Simulation summary

| crystal | symmetry | theory | result |
|---|---|---|---|
| ZrTe3O8 | Ia-3 | r2SCAN0 | conventional cell volume 1461 Å³; number of atoms in the cell 96 |
| In2NAs | R3m | PET-MAD-S 1.6 (machine-learned potential) | unit-cell volume (hexagonal axes) 257.3 Å³; number of formula units Z 3; volume per atom 21.45 Å³ |